* Pb<sub>7</sub>O(BO<sub>3</sub>)(CO<sub>3</sub>)<sub>3</sub>(OH)<sub>3</sub> (space group P6<sub>3</sub>mc): r²SCAN+rVV10 magnetic moment per formula unit 0.00 μB
* lacunar spinel Mo<sub>4</sub>AlS<sub>8</sub> (space group F-43m): rev-vdW-DF2 magnetic moment per formula unit 0.79 μB
* VAlNAs (space group P3m1): PBEsol (remark: another spin order may be lower) magnetic moment per formula unit 2.03 μB
* Fe3NiN (space group Pm-3m): PBEsol magnetic moment per formula unit 7.71 μB
* Lu31SbO32(O2)16 (space group Cm): r2SCAN magnetic moment per formula unit 0.00 μB
* TlCrS<sub>2</sub> (space group R3m): r2SCAN magnetic moment per formula unit 3.0 μB
* rynersonite (calcium metatantalate): HSE06 magnetic moment per formula unit 0.00 μB
* RbBi<sub>2</sub>F<sub>7</sub> (space group C2/m): r2SCAN magnetic moment per formula unit 0.00 μB
* Ti<sub>6</sub>NiTe<sub>2</sub> (space group P-62m): r2SCAN magnetic moment per formula unit 0.00 μB
* Ca<sub>2</sub>PtN<sub>2</sub> (space group I4/mmm): r2SCAN magnetic moment per formula unit 0.00 μB
* SrWO4 (space group I-42m): HSE06 magnetic moment per formula unit 0.00 μB
* Zr<sub>5</sub>Sb<sub>3</sub>O (space group Pnma): r2SCAN magnetic moment per formula unit 0.00 μB
* Co<sub>3</sub>TeI<sub>7</sub> (space group P1): r²SCAN+U+rVV10 magnetic moment per formula unit 0.00 μB
* Ba<sub>2</sub>Bi<sub>2</sub>O<sub>5</sub> (space group P2<sub>1</sub>/c): r²SCAN+rVV10 magnetic moment per formula unit 0.00 μB
* IrRhNiAg (space group Cmm2): r2SCAN (remark: another spin order may be lower) magnetic moment per formula unit 2.07 μB
* Ti8NiSb2 (space group C2/m): r2SCAN magnetic moment per formula unit 0.00 μB
* Ti<sub>7</sub>MoN<sub>8</sub> (space group Fm-3m): r2SCAN magnetic moment per formula unit 0.00 μB
* NdPd2Ge2 (space group I4/mmm): PBEsol+SOC (remark: another spin order may be lower) magnetic moment per formula unit 3.45 μB
* Sr2MnFeO6 (space group Fm-3m): PBEsol magnetic moment per formula unit 6.91 μB
* Fe14CoCd (space group Cmmm): r2SCAN (remark: another spin order may be lower) magnetic moment per formula unit 39.15 μB
* Mn<sub>3</sub>As (space group Cmcm): r2SCAN magnetic moment per formula unit 0.00 μB
* Sr<sub>3</sub>Ga<sub>2</sub>O<sub>6</sub> (space group I4/mmm): HSE06 magnetic moment per formula unit 0.00 μB
* IrCoGe<sub>2</sub> (space group P4/mmm): r2SCAN (remark: another spin order may be lower) magnetic moment per formula unit 0.91 μB
* Fe<sub>2</sub>Ga (space group Cmmm): BLYP magnetic moment per formula unit 0.00 μB